{"compound": "Mo4V2C3", "space_group": "P31m", "method": "SevenNet-l3i5 (machine-learned potential)", "unit-cell volume (9 atoms) [Å³]": 109.3, "volume per atom [Å³]": 12.15}
{"compound": "Tl2PdBr3Cl", "space_group": "Amm2", "method": "r2SCAN+rVV10", "unit-cell volume (Z = 2) [Å³]": 451.6}
{"compound": "Mg2CdZnO4", "space_group": "P4/mmm", "method": "GGA-PBE", "unit-cell volume [Å³]": 88.43, "number of formula units Z": 1}
{"compound": "YAuS2", "space_group": "P63/mmc", "method": "r²SCAN", "unit-cell volume [Å³]": 213.8, "number of formula units Z": 2}
{"compound": "Ga3Cu3SeS5", "space_group": "P31m", "method": "PET-OMat-S (machine-learned potential)", "unit-cell volume (Z = 1) [Å³]": 215.7, "volume per atom [Å³]": 17.97}
{"compound": "matlockite-type barium fluoride chloride", "method": "r2SCAN+D4", "unit-cell volume (6 atoms) [Å³]": 139.3}
{"compound": "Sr3CoPdO5", "space_group": "C2221", "method": "r2SCAN+U", "unit-cell volume [Å³]": 624.8, "number of atoms in the cell": 40}
{"compound": "Ga3BP3Sb", "space_group": "Pmm2", "method": "PET-OMAD-S (machine-learned potential)", "unit-cell volume [Å³]": 155.2, "number of formula units Z": 1}
{"compound": "MgZnO2", "space_group": "P-4m2", "method": "PET-MAD-S 1.6+D3(BJ) (machine-learned potential)", "unit-cell volume [Å³]": 46.73, "number of formula units Z": 1}
{"compound": "PbCdS2", "space_group": "P3m1", "method": "GGA-PBE", "unit-cell volume [Å³]": 122.8, "number of formula units Z": 1}
{"compound": "ZrAuGa", "space_group": "P63mc", "method": "r²SCAN", "unit-cell volume [Å³]": 111.5, "number of formula units Z": 2}
{"compound": "BaPt4Ga", "space_group": "F-43m", "method": "r2SCAN+SOC", "unit-cell volume (24 atoms) [Å³]": 463.0}
{"compound": "Hf2TaNbN2", "space_group": "P4mm", "method": "SG4", "unit-cell volume [Å³]": 82.67, "number of atoms in the cell": 6, "volume per atom [Å³]": 13.78}
{"compound": "hexagonal Fe2Ge", "method": "PET-OMat-S (machine-learned potential)", "unit-cell volume (Z = 2) [Å³]": 73.31}
{"compound": "LiZn2AlTe4", "space_group": "I-42m", "method": "r2SCAN+rVV10", "unit-cell volume [Å³]": 459.2, "number of atoms in the cell": 16}
{"compound": "A15 Mo3Ga", "method": "LDA", "unit-cell volume (8 atoms) [Å³]": 116.1, "volume per atom [Å³]": 14.52}
{"compound": "Cs2TlCeF6", "space_group": "Fm-3m", "method": "r2SCAN+U", "unit-cell volume (40 atoms) [Å³]": 962.0}
{"compound": "CaMg3H4P4", "space_group": "P2", "method": "MACE-MPA-0 (machine-learned potential)", "remark": "doubtful: it relaxed to a cell whose proportions differ from the given one's by over 8%", "unit-cell volume [Å³]": 220.1, "number of formula units Z": 1}
{"compound": "Ti2GaAl", "space_group": "Cmmm", "method": "GGA-PBE", "unit-cell volume [Å³]": 128.1, "number of formula units Z": 2}
{"compound": "Mo3Se2S4", "space_group": "Amm2", "method": "r²SCAN", "unit-cell volume [Å³]": 400.7, "number of formula units Z": 2, "volume per atom [Å³]": 22.26}
{"compound": "Fe5Si", "space_group": "P4/mmm", "method": "r²SCAN", "unit-cell volume [Å³]": 69.17, "number of formula units Z": 1}
{"compound": "Hf3ZrO", "space_group": "Pm-3m", "method": "r²SCAN", "unit-cell volume (Z = 1) [Å³]": 91.55}
{"compound": "InGaAs2", "space_group": "P4/nmm", "method": "HISS", "unit-cell volume [Å³]": 175.9, "number of formula units Z": 2, "volume per atom [Å³]": 21.99}
{"compound": "V5NiSi2", "space_group": "P-4m2", "method": "GGA-PBEsol", "unit-cell volume [Å³]": 97.76, "number of atoms in the cell": 8}